Calculated properties

Cd1 N6 (space group No. 5) by PET-MAD-S 1.6 (machine-learned potential) => maximum zone-centre vibrational frequency of the computational cell 2169 cm-1
Mn1 Te4 Zn3 (space group No. 111), +0.8% isotropic strain within the (110) plane by r²SCAN => maximum zone-centre vibrational frequency of the computational cell 207.7 cm-1, highest spin moment of any atom 4.488 Bohr magnetons, ΔE vs. the undeformed cell 1.001 meV per atom, mean in-plane stress (negative in compression) 0.683 GPa
Al5 As1 N1 P2 Sb1 (space group No. 8) by r²SCAN => maximum zone-centre vibrational frequency of the computational cell 658.9 cm-1, mixing enthalpy with respect to Cm Al5NAs3Sb and Cm Al5NP3Sb 5.320 meV per atom
Sb1 Se1 Sn2 Te3 (space group No. 5) by SevenNet-0 (machine-learned potential) => maximum zone-centre vibrational frequency of the computational cell 146.8 cm-1, mixing enthalpy with respect to Fdd2 Sn2SbSe4 and Fdd2 Sn2SbTe4 12.12 meV per atom
Ce2TiAlO6 (space group R-3) by PBEsol => maximum zone-centre vibrational frequency of the computational cell 722.0 cm-1, highest spin moment of any atom 0.964 Bohr magnetons
C1 Si6 Sn3 (space group No. 8) by r²SCAN => maximum zone-centre vibrational frequency of the computational cell 706.6 cm-1
Lu1 Se4 Ta1 (space group No. 15) by r²SCAN => maximum zone-centre vibrational frequency of the computational cell 269.7 cm-1
K2 O6 Ti1 Zr1 (space group No. 8), superlattice period 1 + 1 by PBEsol => maximum zone-centre vibrational frequency of the computational cell 929.0 cm-1
Ag1 Br1 F4 Na4 (space group No. 8) by r²SCAN => maximum zone-centre vibrational frequency of the computational cell 348.8 cm-1
Ba1 I4 Sr1 (space group No. 166) by HSE06 => maximum zone-centre vibrational frequency of the computational cell 92.67 cm-1
Br5 Cl1 Cs6 (space group No. 189) by r²SCAN => maximum zone-centre vibrational frequency of the computational cell 103.4 cm-1, mixing enthalpy with respect to P63/mmc CsCl and P63/mmc CsBr 1.809 meV per atom
Al1 In1 Te2 (space group No. 123) by PET-OMAD-S (machine-learned potential) => maximum zone-centre vibrational frequency of the computational cell 145.9 cm-1, mixing enthalpy with respect to Fm-3m InTe and Fm-3m AlTe 36.55 meV per atom
half-Heusler LaPtBi by r²SCAN => maximum zone-centre vibrational frequency of the computational cell 148.3 cm-1
Tl2AsPF8 (space group C2) by PET-MAD-S 1.6 (machine-learned potential) => maximum zone-centre vibrational frequency of the computational cell 757.7 cm-1
As1 Ga4 Sb3 (space group No. 8) by MACE-MPA-0 (machine-learned potential) => maximum zone-centre vibrational frequency of the computational cell 219.7 cm-1, mixing enthalpy with respect to P63mc GaAs and P63mc GaSb 20.47 meV per atom
Be1 K1 P2 Rb3 (space group No. 160) by r²SCAN => maximum zone-centre vibrational frequency of the computational cell 864.1 cm-1, mixing enthalpy with respect to R-3m Rb4BeP2 and R-3m K4BeP2 6.389 meV per atom
Cd1 Li2 Mg1 Sb2 (space group No. 115) by PBEsol => maximum zone-centre vibrational frequency of the computational cell 320.7 cm-1
K2PtS2 (space group Immm) by r²SCAN => maximum zone-centre vibrational frequency of the computational cell 351.4 cm-1
Mg1 O4 Si1 Zn1 (space group No. 36) by LC-ωPBE => maximum zone-centre vibrational frequency of the computational cell 885.4 cm-1
Fe1 Lu1 O3 (space group No. 167) by PET-OMat-S (machine-learned potential) => maximum zone-centre vibrational frequency of the computational cell 648.0 cm-1
Cs1 K1 Nb2 O6 (space group No. 160) by optPBE-vdW => maximum zone-centre vibrational frequency of the computational cell 822.0 cm-1
Ag3 Br3 I1 Na1 (space group No. 123) by HSE06 => maximum zone-centre vibrational frequency of the computational cell 177.6 cm-1
O3 Y2 (space group No. 12) by r²SCAN => maximum zone-centre vibrational frequency of the computational cell 602.8 cm-1